Simulation summary

Task: estimate the GGA-PBEsol result for LaNi₂Si₂N in P4/mmm.
Answer: unit cell volume (6 atoms) 82.67 Å³